Computed values

Q: What does DFT-HSE06 give for a N self-interstitial (N_{i}) in BeGeN2 (Pna21)?
A: The transition level above valence band (-1/-3) is 4.85 eV and the transition level below conduction band (-1/-3) is 0.17 eV.

Q: What does DFT-r2SCAN give for Ga2Al4O9 (10-11) (P-3c1) (terminated by 3 O, with GaAl2 beneath)?
A: The outer atoms move out from slab middle (O) is 0.13 Å.